First-principles data

With PBEsol0+SOC, we obtain for Pb2Hg2Zn3Te7 in R3m a unit cell volume (hexagonal axes, 42 atoms) of 1428 Å³ and a volume per atom of 33.99 Å³. With r2SCAN, we obtain for ordered Zn0.125Cd0.125Hg0.75S0.5Te0.25Se0.25 in Cm a unit cell volume (32 atoms) of 903.5 Å³. Calculations on Al5Si5C5N4 in P3m1 with r2SCAN yield a unit cell volume (Z = 1) of 208.0 Å³. Calculations on WIr2 in C2/m with r2SCAN+D3(BJ) yield a unit cell volume (12 atoms) of 174.2 Å³. With PET-OMat-S (machine-learned potential), we obtain for Al5Ni2Rh2Ir in P4/mmm a unit cell volume (10 atoms) of 129.9 Å³. Calculations on KAsTeO6 in P-31c with r2SCAN yield a unit cell volume of 263.5 Å³ and a number of atoms in the cell of 18. With PBE, we obtain for GaCuF4 in Cmmm a unit cell volume (Z = 2) of 158.0 Å³. Calculations on Co7Y2B3 in P6/mmm with r2SCAN yield a unit cell volume (24 atoms) of 276.5 Å³. With HSE06, we obtain for ZnZrMg in P4/nmm a unit cell volume (6 atoms) of 119.0 Å³. Calculations on PdNi3S4 in P4_2/m with PBE yield a unit cell volume of 246.1 Å³ and a number of atoms in the cell of 16. Calculations on La2CN3Cl in Cmmm with r2SCAN yield a unit cell volume (Z = 4) of 511.0 Å³ and a volume per atom of 18.25 Å³. With PET-MAD-S 1.6 (machine-learned potential), we obtain for NbKSe3 in R3m a unit cell volume (hexagonal axes) of 415.9 Å³ and a number of atoms in the cell of 15. With r2SCAN+SOC, we obtain for FeB-type hafnium monosilicide a unit cell volume of 135.1 Å³ and a number of atoms in the cell of 8. Calculations on Ta4Si3 in R3m with PBE yield a unit cell volume (hexagonal axes) of 366.9 Å³ and a number of formula units Z of 3. With r2SCAN+U, we obtain for NbTiCrO6 in P-42_1m a unit cell volume of 193.3 Å³ and a number of formula units Z of 2. Calculations on zinc-blende aluminum monophosphide with PBE yield a unit cell volume of 167.2 Å³ and a number of formula units Z of 4.